Calculated properties

Q: What does r2SCAN+rVV10 give for Cs2LiAmAt6 (space group Fm-3m)?
A: The ΔE_hull is 19 meV atom⁻¹, the crystal density is 6.38 g/cc and the formation energy per atom including spin-orbit coupling is -1.209 eV atom⁻¹.